[r2SCAN meta-GGA] lithium scandium selenide (Li₃Sc₅Se₈) in R-3m, rhombohedral: magnetic moment = 0.00 μB/formula unit
[r2SCAN meta-GGA] Fe₆CoIn intermetallic in P4/mmm, tetragonal: magnetic moment = 17.89 μB/formula unit
[r2SCAN meta-GGA] actinium cadmium indium oxide (AcCdInO₄) in P4/nmm, tetragonal: magnetic moment = 0.00 μB/formula unit
[r2SCAN+rVV10] HgO in I4/mmm: magnetic moment = 0.00 μB/formula unit
[HSE06 hybrid DFT] Al5P3Se3 in Cm: magnetic moment = 0.00 μB/formula unit
[r2SCAN meta-GGA] Na4ZnGa12P10 in I-43m: magnetic moment = 0.00 μB/formula unit
[r2SCAN meta-GGA] cesium silicide (Cs₄Si₅) in I4, tetragonal: magnetic moment = 0.00 μB/formula unit
[r2SCAN meta-GGA] Ti3TaC4 in Pm-3m: magnetic moment = 0.00 μB/formula unit
[r2SCAN+D4] LuCl3 in R-3: magnetic moment = 0.00 μB/formula unit
[HSE06 hybrid DFT] SrSi₄O₉ in C2, monoclinic: magnetic moment = 0.00 μB/formula unit
[r2SCAN+D3(BJ)] iron magnesium selenide (FeMgSe) in P-3m1, trigonal (remark: another spin order may be lower): magnetic moment = 2.73 μB/formula unit
[r2SCAN+U] Fe2Ga2VO8 in Cm: magnetic moment = 0.00 μB/formula unit
[rev-vdW-DF2] Ca2MnI6 in R-3 (remark: other calculations of this phase find no net moment): magnetic moment = 5.00 μB/formula unit
[DFT (PBEsol)] BaCoS₂O₈ in C2/m, monoclinic (remark: other calculations of this phase find no net moment): magnetic moment = 3.0 μB/formula unit
[r2SCANh] Ca7Pd8GeTe8O48 in P3: magnetic moment = 0.00 μB/formula unit
[DFT (PBEsol)] PdCu₄Al₂ intermetallic in I4/mmm, tetragonal: magnetic moment = 0.00 μB/formula unit
[HSE06 hybrid DFT] Ba3SrZn2W2O12 in R3m: magnetic moment = 0.00 μB/formula unit
[DFT (PBEsol)] terbium nickel antimonide (TbNiSb₂) in P4/nmm, tetragonal (remark: other calculations of this phase find no net moment): magnetic moment = 5.90 μB/formula unit
[DFT (PBE)] Heusler Co₂FeSi: magnetic moment = 5.50 μB/formula unit
[r2SCAN meta-GGA] RbKBa₅MgFe₄W₂O₁₉ in P3m1, trigonal: magnetic moment = 0.00 μB/formula unit
[r2SCAN meta-GGA] Cu2GaAlTe4 in I-4: magnetic moment = 0.00 μB/formula unit
[DFT (PBEsol)] Sc₂AsP in R-3m, rhombohedral: magnetic moment = 0.00 μB/formula unit
[r2SCAN+U] lithium yttrium vanadium oxide (LiYVO₄) in Pbcm, orthorhombic: magnetic moment = 0.00 μB/formula unit
[DFT (PBEsol)] TiTaH3 in Pmm2: magnetic moment = 0.00 μB/formula unit